Simulation summary

Formula; Symmetry; Theory; Colour CIELAB (L*); Colour CIELAB (a*); Colour CIELAB (b*); Colour CIELAB (C*)
tetragonal Mg3Ga; I4/mmm, tetragonal; r²SCAN; 94; 0.00; 1; 1